Calculated properties

PdCo₄ in C2/m was studied in EAM (force field), where its V/N equals 12.0 Å³/atom.